First-principles data

* Mg$_{3}$WO$_{6}$ (space group R$\bar{3}$), mobile electrons: HSE06+SOC absolute Seebeck coefficient S(T = 600 K) at doping level N = 1e+18 cm⁻³ -822 uV/K, absolute Seebeck coefficient S(T = 600 K) at doping level N = 1e+19 cm⁻³ -623 uV/K, absolute Seebeck coefficient S(T = 600 K) at doping level N = 1e+20 cm⁻³ -425 uV/K, absolute Seebeck coefficient S(T = 600 K) at doping level N = 1e+21 cm⁻³ -228 uV/K
* Ca$_{5}$Al$_{2}$Sb$_{6}$ (space group Pbam): r²SCAN+SOC (remark: The undoped crystal's own electrons and holes change the coefficient by 10 μV/K or more up to 10¹⁹ per cm³ at 600 K and up to 10²⁰ at 900 K, and the second set's often at heavier doping and lower temperature too. Those values hang on the gap, and on giving electrons and holes the same relaxation time. r2SCAN usually makes a gap too narrow. HSE06 gives these bands a gap of 0.55 eV) ratio of c-axis electrical conductivity to relaxation time at 300 K without doping 0.011 ×10¹⁸ per Ω m s, ratio of c-axis electrical conductivity to relaxation time at 600 K without doping 0.69 ×10¹⁸ per Ω m s, ratio of c-axis electrical conductivity to relaxation time at 900 K without doping 3.2 ×10¹⁸ per Ω m s
* CsBF4 (space group Pnma), holes: r²SCAN+SOC (remark: The holes are so heavy that they may hop rather than move in bands, which the calculation assumes) maximum PF/τ at 300 K 3.8 ×10¹⁰ W/(m K² s), maximum PF/τ at 600 K 3.2 ×10¹⁰ W/(m K² s), maximum PF/τ at 900 K 2.6 ×10¹⁰ W/(m K² s)
* MgCd$_{3}$Zn$_{3}$S$_{7}$ (space group R3m), on the lattice of MgCd3Zn3Se7: r2SCAN avg. NN distance r$_{NN}$ 2.503 Å, average distance from the S site to its 4 nearest neighbors 2.560 Å
* CsMnRhCl$_{6}$ (space group P312): r²SCAN+U+rVV10 mean net atomic charge of Cs from Bader analysis 0.90 e, mean net atomic charge of Mn from Bader analysis 1.45 e, mean net atomic charge of Rh from Bader analysis 1.04 e, mean net atomic charge of Cl from Bader analysis -0.56 e
* Pu$_{2}$Cl$_{3}$F$_{2}$ (space group C2/m): r²SCAN+U Pu 6d orbital occupancy per atom 1.0, occupied Pu 6d band center relative to the valence band maximum -6.45 eV, Pu 5f orbital occupancy per atom 5.6, occupied Pu 5f band center relative to the valence band maximum -1.33 eV, Cl 3p orbital occupancy per atom 5.4, occupied Cl 3p band center relative to the valence band maximum -5.35 eV
* Cu$_{2}$InGaTe$_{4}$ (space group I$\bar{4}$2m), hole-type charge carriers: HSE06+SOC absolute Seebeck coefficient S(T = 300 K) at doping level N = 1e+18 cm⁻³ 421 uV/K, absolute Seebeck coefficient S(T = 300 K) at doping level N = 1e+19 cm⁻³ 234 uV/K, absolute Seebeck coefficient S(T = 300 K) at doping level N = 1e+20 cm⁻³ 87 uV/K, absolute Seebeck coefficient S(T = 300 K) at doping level N = 1e+21 cm⁻³ 28 uV/K
* Sr2Sb2O2Se3 (space group C2/m): r²SCAN shifted to the HSE06 gap RI at 589 nm (6° from the c axis) 2.36, RI at 589 nm (almost normal to the bc plane) 5.03, b-axis refractive index at 589 nm 5.89
* InGe$_{2}$Te$_{3}$ (space group Immm), +3% biaxial strain in the (001) plane: r2SCAN (remark: doubtful) elastic strain energy 13.35 meV per atom
* Y$_{2}$Pt$_{3}$CuSi$_{4}$ (space group P$\bar{4}$m2): r2SCAN Y 4d partial density of states at the Fermi level per eV per Y atom 0.54, Pt 5d partial density of states at the Fermi level per eV per Pt atom 0.20, Cu 3d partial density of states at the Fermi level per eV per Cu atom 0.12, Si 3p partial density of states at the Fermi level per eV per Si atom 0.29
* YRu2Ge2B (space group P4/mmm): r2SCAN average volume of yttrium atoms by Bader partitioning 15.3 Å^3, average volume of ruthenium atoms by Bader partitioning 16.5 Å^3, average volume of germanium atoms by Bader partitioning 18.0 Å^3, average volume of boron atoms by Bader partitioning 8.8 Å^3
* Ti$_{3}$Co$_{2}$In (space group P4/mmm): r2SCAN Ti 3d orbital occupancy per atom 2.9, normalized first moment of the occupied Ti 3d projected density of states about E$_{F}$ -1.87 eV, Co 3d orbital occupancy per atom 7.8, normalized first moment of the occupied Co 3d projected density of states about E$_{F}$ -2.47 eV, In 5s orbital occupancy per atom 1.1, normalized first moment of the occupied In 5s projected density of states about E$_{F}$ -6.20 eV
* CuCoGaO$_{4}$ (space group Imma): r²SCAN+U and HSE06 ω$_{LO}$,max 664 cm^-1
* Ba$_{2}$SrNpS$_{6}$ (space group P2$_{1}$/c): r²SCAN+rVV10 effective mass of electrons 3.80 m_0
* luzonite-type InGa$_{3}$As$_{4}$: r²SCAN+rVV10 pressure coefficient of the band gap dE_g/dP 93.6 meV/GPa, theoretical band gap volume deformation potential -6.58 eV, theoretical direct-gap volume deformation potential a$_{V}$ -6.58 eV, bulk modulus −V(∂P/∂V) 70.3 GPa
* a-GeAsTe (atomic ratio Ge:As:Te = 36:22:42): r²SCAN+rVV10 (remark: a learned potential made the glass) ρ 5.330 g/cm^3, Young's modulus E 28.015 GPa, mean coordination number (MCN) 2.957, average bond length d$_{avg}$ 2.618 Å, formation energy per atom (E$_{form}$) 0.077 eV atom⁻¹